CuAuRe2O8 (I-4) by DFT-PBEsol -> cell volume V (Z = 2) 309.8 Å³
Zr3SnSe8 (R-3m) by HSE06+D3(BJ) -> cell volume V (hexagonal axes, Z = 3) 887.5 Å³
AuCu2Sn4 (R-3m) by DFT (r2SCAN) -> cell volume V (hexagonal axes) 445.7 Å³, number of formula units Z 3
GeSi3O8 (R3m) by revPBE -> cell volume V (hexagonal axes) 672.1 Å³, number of formula units Z 3
Na2Ge (P4/nmm) by DFT-PBE -> cell volume V (Z = 2) 157.1 Å³, volume per atom 26.19 Å³
Ca4ZnO5 (I4/mmm) by DFT (r2SCAN) -> cell volume V 262.2 Å³, number of formula units Z 2
iron (I4/mmm) by DFT (r2SCAN) -> cell volume V 22.87 Å³, number of atoms in the cell 2
Rb3ReO5 (P3121) by DFT (r2SCAN) -> cell volume V (Z = 3) 523.8 Å³
CdMgSSe (P3m1) by DFT-PBE -> cell volume V (4 atoms) 105.4 Å³
HfSnS4 (P-4m2) by PET-OMat-S (machine-learned potential) -> cell volume V (Z = 4) 573.0 Å³
TiTc2O6 (P42/mnm) by DFT (r2SCAN) -> cell volume V (18 atoms) 195.3 Å³
Cs2MoOCl5 (I4mm) by MACE-MPA-0 (machine-learned potential) -> cell volume V 565.1 Å³, number of atoms in the cell 18
beta-tin nitride by CHGNet 0.3.0 (machine-learned potential) -> cell volume V (14 atoms) 243.9 Å³
cubic perovskite AlBiO3 by vdW-DF -> cell volume V (5 atoms) 56.56 Å³
Ag4SiO4 (P42/n) by DFT-PBE -> cell volume V (Z = 2) 273.6 Å³
FeCoB8 (P-4m2) by DFT (r2SCAN) -> cell volume V 67.40 Å³, number of formula units Z 1